{"compound": "Zn4MoN4", "space_group": "I-4", "method": "DFT-r2SCAN", "magnetic moment [μB/formula unit]": 0.00}
{"compound": "monoclinic AlB2DyO6", "space_group": "C2, monoclinic", "method": "r2SCAN+rVV10", "remark": "4f moments left out", "total spin moment per formula unit [μB]": 0.00}
{"compound": "triclinic Cu3NbO4", "space_group": "P1, triclinic", "method": "DFT-r2SCAN", "net moment [μB/formula unit]": 0.00}
{"compound": "monoclinic Ba3Ca3Sr8", "space_group": "C2/m, monoclinic", "method": "DFT-r2SCAN", "total spin moment per formula unit [μB]": 2.7}
{"compound": "orthorhombic CaCo2F7Na", "space_group": "Imma, orthorhombic", "method": "DFT-r2SCAN", "total spin moment [μB/formula unit]": 0.00}
{"compound": "orthorhombic GePdTi", "space_group": "Pnma, orthorhombic", "method": "DFT-r2SCAN", "net magnetisation [μB per formula unit]": 0.00}
{"compound": "orthorhombic AlBa2CrTe5", "space_group": "Cmc21, orthorhombic", "method": "r2SCAN+rVV10", "net magnetic moment [μB/formula unit]": 0.00}
{"compound": "trigonal Co2Ni7", "space_group": "P-31m, trigonal", "method": "LDA+SOC", "total spin moment [μB/formula unit]": 7.36}
{"compound": "trigonal Ge3S11W4", "space_group": "P-3, trigonal", "method": "r2SCAN+rVV10", "magnetic moment [μB/formula unit]": 0.00}
{"compound": "trigonal HMoO5TlZn", "space_group": "P31, trigonal", "method": "r2SCAN+rVV10", "magnetic moment [μB/formula unit]": 0.00}
{"compound": "orthorhombic FGaMnO5Sr2", "space_group": "Pmmm, orthorhombic", "method": "DFT-PBE", "remark": "not the ground state", "magnetic moment [μB per formula unit]": 3.00}
{"compound": "trigonal CoGa3Ni", "space_group": "P3m1, trigonal", "method": "DFT-r2SCAN", "net moment [μB/formula unit]": 0.00}
{"compound": "Y7Cu3Te12", "space_group": "P1", "method": "r2SCAN+rVV10", "magnetic moment per formula unit [μB]": 0.00}
{"compound": "trigonal Al2CaGe2", "space_group": "P-3m1, trigonal", "method": "vdW-DF-cx", "magnetic moment per formula unit [μB]": 0.00}
{"compound": "Ba2Ag3In", "space_group": "Cm", "method": "DFT-PBEsol", "total spin moment [μB/formula unit]": 0.00}
{"compound": "hexagonal HgN2Ti", "space_group": "P63/mmc, hexagonal", "method": "DFT-r2SCAN", "magnetic moment [μB/formula unit]": 0.00}